DFT results

1. monoclinic Cu2S3Si (space group Cc, no. 9): r²SCAN + SOC (remark: The undoped crystal's own electrons and holes change the coefficient by 10 μV/K or more up to 10¹⁹ per cm³ at 900 K, and the second set's often at heavier doping and lower temperature too. Those values hang on the gap, and on giving electrons and holes the same relaxation time. r2SCAN usually makes a gap too narrow. HSE06 gives these bands a gap of 1.75 eV) relaxation-time-normalized electrical conductivity of the undoped crystal at 600 K 0.00062 ×10¹⁸ per Ω m s, relaxation-time-normalized electrical conductivity of the undoped crystal at 900 K 0.028 ×10¹⁸ per Ω m s
2. Ba3SeTe2 (space group P-3m1, no. 164), at 300 K: r²SCAN+rVV10 lattice thermal conductivity (κ_l) along [100] 4.9 W m⁻¹ K⁻¹, phonon thermal conductivity along b 4.9 W m⁻¹ K⁻¹, κ_lat (c axis) 5.6 W m⁻¹ K⁻¹
3. icosahedral boron arsenide (AsB6), N at the As position (NAs): r²SCAN with HSE06 band edges number of unpaired electrons in the 0 charge state 0.00, number of unpaired electrons in the -1 charge state 1, number of unpaired electrons in the -2 charge state 0.00
4. P3221 SiO2(10-10) on P42/mnm MoO2(100): r²SCAN+rVV10 (remark: this method missed its lab check) bulk-crystal DC dielectric constant of the film material in the thickness direction 4.51, ion-clamped dielectric constant of the film's bulk crystal perpendicular to the film plane 2.43
5. AgSe2Y (space group P-42_1m, no. 113): r²SCAN largest electro-optic tensor element r_ij 0.15 pm/V, maximum n³r 3.21 pm/V, maximum electro-optic figure of merit n³r/ε (ε along the field) 0.19 pm/V
6. IrCuAl2 (space group P4/mmm): GAM wavenumber of the lowest-lying optical phonon at the Brillouin zone centre (negative if imaginary) 139.7 1/cm
7. α-N4Si3 (space group P31c, no. 159), at 600 K: r²SCAN 100 × F_cubic/F_harmonic at classical thermal displacements 15, percent 4-phonon contribution to τ⁻¹ of heat-carrying phonons 4, off-diagonal contribution to lattice thermal conductivity in percent 2
8. AgNbNiTa (space group P4mm, no. 99): GGA-PBEsol elastic tensor component C44 71.99 GPa, direction-averaged ω_p 3.567 eV, basal-plane Drude plasma energy ħω_p 3.797 eV, c-axis Drude plasma frequency 3.055 eV, ρ × λ (directional average) 13.66 10⁻¹⁶ Ω m², in-plane ρλ product 12.38 10⁻¹⁶ Ω m²
9. GeLaORu (space group P4/nmm, no. 129): r²SCAN+rVV10 CIELAB lightness 65, redness (a*) -9, CIELAB yellow-blue coordinate b* 3, chroma in the CIE L*a*b* colour space 9
10. HgIn2Se4 (space group I-4): r²SCAN + SOC SOC-induced split-off energy of the valence band 0.35 eV, spin splitting ΔE_VB 0.00 meV, spin splitting Δ_CB 0.00 meV
11. CsHgSbTe3 (space group Cmc2_1, no. 36): r²SCAN+rVV10 energy offset between the first and second valence bands 0.16 eV
12. aluminate sodalite Al6O12SSr4: r²SCAN per-axis rms displacement of Sr atoms from equilibrium at 298 K 0.108 angstrom, per-axis rms displacement of Al atoms from equilibrium at 298 K 0.080 angstrom, per-axis rms displacement of O atoms from equilibrium at 298 K 0.117 angstrom, per-axis rms displacement of S atoms from equilibrium at 298 K 0.118 angstrom